We ran DFT-r2SCAN on monoclinic Y4N2Te2S (space group C2/m) (at a temperature of 300 K) and found that its third-order anharmonic force in classically sampled thermal configurations as a percent of the harmonic force is 15, its percentage of the inverse lifetime of heat-carrying phonons due to four-phonon collisions is 5 and its percentage of lattice thermal conductivity from wave-like tunnelling is 3.